crystal & symmetry & functional & electrons per atom (filled shells, La 5d) & band centre from the Fermi level (filled shells, La 5d) [eV] & electrons per atom (filled shells, La 4f) & band centre from the Fermi level (filled shells, La 4f) [eV] & electrons per atom (filled shells, Rh 4d) & band centre from the Fermi level (filled shells, Rh 4d) [eV] \\
\hline
La$_{4}$Rh$_{2}$I & R$\bar{3}$m & r2SCAN+rVV10 & 2.0 & -2.12 & 0.2 & -2.44 & 8.3 & -2.94 \\